| Compound | Theory | Remark | Result |
|---|---|---|---|
| P63/mmc Ru(10-10) on P4mm PbTiO3(100) | r²SCAN+rVV10 | this method failed a lab check: work of separation | work of separation 2.07 J/m² |
| hexagonal Hf(0001)/cubic GeTe(111) stack | r²SCAN+rVV10 | this method failed a lab check: work of separation | work of separation 2.53 J/m² |
| Fm-3m Pt(100) on I4/mcm Ni2B(101), fit 4 | r²SCAN+rVV10 | - | work of separation 4.63 J/m²; shortest distance across 2.08 Å; contact potential 0.798 eV |
| Cr(110) deposited on TiO2(100) (rutile type) | r²SCAN+rVV10 | this method failed a lab check: a work of adhesion's change between two substrates | work of separation 1.84 J/m²; work of adhesion (at most twice the metal's surface energy) 1.84 J/m²; contact angle 114 degrees |
| cubic CdSe(110)/orthorhombic PtO2(010) stack | r²SCAN+rVV10 | - | work of separation 1.23 J/m²; shortest distance across 2.14 Å; interface dipole -1.99 eV |
| zinc-blende ZnTe(100)/hexagonal AlN(10-10) stack | r²SCAN+rVV10 | - | work of separation 0.843 J/m²; shortest distance across 1.98 Å; interface dipole 0.416 eV |
| orthorhombic CaAg(001)/orthorhombic YGe3(021) stack | r²SCAN+rVV10 | - | work of separation 1.83 J/m²; shortest distance across 2.68 Å; contact potential -1.31 eV |
| orthorhombic SrNbO3(100)/fcc Au(110) stack, coincidence cell 3 | r²SCAN+rVV10 | - | work of separation 2.19 J/m²; shortest distance across 2.71 Å; contact potential -2.60 eV |
| Cmcm BaPdS2(010) on P4/nmm LaSF(001) | r²SCAN+rVV10 | - | work of separation 0.40 J/m²; shortest distance across 3.13 Å; interface dipole -1.16 eV |
| zinc-blende ZnTe(110)/hexagonal ScAl3C3(0001) stack | r²SCAN+rVV10 | - | work of separation 1.54 J/m²; shortest distance across 2.10 Å; interface dipole 3.22 eV |
| R-3m PtCoO2(0001) on Pca21 ZrO2(110), fit 2 | r²SCAN+rVV10 | this method failed a lab check: work of separation | work of separation 2.97 J/m² |
| orthorhombic AuSn4(110)/cubic BeS(110) stack | r²SCAN+rVV10 | this method failed a lab check: work of separation | work of separation 0.270 J/m² |
| trigonal Ta2C(0001)/half-Heusler YPtSb(110) stack | r²SCAN+rVV10 | this method failed a lab check: work of separation | work of separation 3.32 J/m² |
| orthorhombic ZnSiN2(010)/cubic C(100) stack | r²SCAN+rVV10 | - | work of separation 4.62 J/m²; shortest distance across 1.51 Å; interface dipole -1.68 eV |
| Ru(0001) deposited on scheelite-structured SrMoO4(112) | r²SCAN+rVV10 | this method failed a lab check: a work of adhesion's change between two substrates | work of separation 1.01 J/m²; work of adhesion (at most twice the metal's surface energy) 1.01 J/m²; contact angle 134 degrees |
| P21/m HfSe3(001) on I-42m Cu2ZnGeS4(110) | r²SCAN+rVV10 | - | work of separation 0.319 J/m²; shortest distance across 2.41 Å; interface dipole -0.444 eV |